| formula | space group | system | theory | remark | substitution energy [eV] |
|---|---|---|---|---|---|
| ordered InP₀.₇₅Sb₀.₂₅ | Pmm2 | Si incorporated on the In sublattice (Si_In) (next to 2 P and 2 Sb), 1-in-16 replacement | DFT-HSE06 | doubtful: it includes the strain energy of another functional's geometry | 1.48 |
| β-InSe | P63/mmc | Ta substituting for Se, 1 in 16 | DFT-r2SCAN | doubtful: it includes the strain energy of another functional's geometry | 5.53 |